With DFT (r2SCAN), we obtain for Mg13Mn [C2/m] an energy above hull (E_hull) of 35 meV atom⁻¹, an E_coh per atom of 1.79 eV per atom, an electronic density of states at the Fermi level N(EF) of 0.40 per eV per atom, a bare Sommerfeld coefficient of 13.3 mJ/(mol K²) and a ρ_calc of 1.98 g/cm3.
With DFT (r2SCAN), we obtain for HfTi3As2 [I4mm] an energy above hull (E_hull) of 16 meV atom⁻¹, an E_coh per atom of 5.31 eV per atom, an electronic density of states at the Fermi level N(EF) of 0.50 per eV per atom, a bare Sommerfeld coefficient of 7.02 mJ/(mol K²), a ρ_calc of 7.86 g/cm3 and a ΔEf with SOC of -0.951 eV per atom.
With DFT (r2SCAN), we obtain for Ca2LaZn4 [Immm] an energy above hull (E_hull) of 18 meV atom⁻¹, an E_coh per atom of 2.30 eV per atom, an electronic density of states at the Fermi level N(EF) of 0.74 per eV per atom, a bare Sommerfeld coefficient of 12.11 mJ/(mol K²) and a ρ_calc of 4.59 g/cm3.
Calculations on AlRuZn2 [Immm] with DFT (r2SCAN) yield an energy above hull (E_hull) of 56 meV atom⁻¹, an E_coh per atom of 3.57 eV per atom, an electronic density of states at the Fermi level N(EF) of 0.15 per eV per atom, a bare Sommerfeld coefficient of 1.44 mJ/(mol K²) and a ρ_calc of 7.96 g/cm3.
With DFT (r2SCAN), we obtain for Pd2Ti3 [P4/mmm] an energy above hull (E_hull) of 57 meV atom⁻¹, an E_coh per atom of 4.89 eV per atom, an electronic density of states at the Fermi level N(EF) of 0.90 per eV per atom, a bare Sommerfeld coefficient of 10.65 mJ/(mol K²) and a ρ_calc of 7.49 g/cm3.
Calculations on Co2FeInN [P4/mmm] with DFT (r2SCAN) yield an energy above hull (E_hull) of 139 meV atom⁻¹, an E_coh per atom of 4.25 eV per atom, an electronic density of states at the Fermi level N(EF) of 0.25 per eV per atom, a bare Sommerfeld coefficient of 2.95 mJ/(mol K²) and a ρ_calc of 8.80 g/cm3.
With DFT (r2SCAN), we obtain for Al2PdPtTi2 [P-6m2] an energy above hull (E_hull) of 5 meV atom⁻¹, an E_coh per atom of 5.23 eV per atom, an electronic density of states at the Fermi level N(EF) of 0.46 per eV per atom, a bare Sommerfeld coefficient of 6.54 mJ/(mol K²), a ρ_calc of 8.15 g/cm3 and a ΔEf with SOC of -0.841 eV per atom.
With DFT (r2SCAN), we obtain for CaLa3O12Rh4 [Pm] an energy above hull (E_hull) of 5 meV atom⁻¹, an E_coh per atom of 5.75 eV per atom, an electronic density of states at the Fermi level N(EF) of 0.35 per eV per atom, a bare Sommerfeld coefficient of 16.6 mJ/(mol K²) and a ρ_calc of 7.20 g/cm3.
With DFT (r2SCAN), we obtain for Au7Ba12Sr [R-3] an energy above hull (E_hull) of 15 meV atom⁻¹, an E_coh per atom of 3.08 eV per atom, an electronic density of states at the Fermi level N(EF) of 0.75 per eV per atom, a bare Sommerfeld coefficient of 35.6 mJ/(mol K²), a ρ_calc of 5.43 g/cm3 and a ΔEf with SOC of -0.570 eV per atom.
Calculations on CrRu4V3 [Pmmm] with DFT (r2SCAN) yield an energy above hull (E_hull) of 43 meV atom⁻¹, an E_coh per atom of 5.56 eV per atom, an electronic density of states at the Fermi level N(EF) of 0.87 per eV per atom, a bare Sommerfeld coefficient of 16.40 mJ/(mol K²) and a ρ_calc of 9.41 g/cm3.
Calculations on GaGeSc [Cmmm] with DFT (r2SCAN) yield an energy above hull (E_hull) of 64 meV atom⁻¹, an E_coh per atom of 4.14 eV per atom, an electronic density of states at the Fermi level N(EF) of 0.42 per eV per atom, a bare Sommerfeld coefficient of 3.00 mJ/(mol K²) and a ρ_calc of 5.81 g/cm3.
With DFT (r2SCAN), we obtain for GaLa2 [Pnma] an energy above hull (E_hull) of 4 meV atom⁻¹, an E_coh per atom of 4.06 eV per atom, an electronic density of states at the Fermi level N(EF) of 0.62 per eV per atom, a bare Sommerfeld coefficient of 4.41 mJ/(mol K²) and a ρ_calc of 6.51 g/cm3.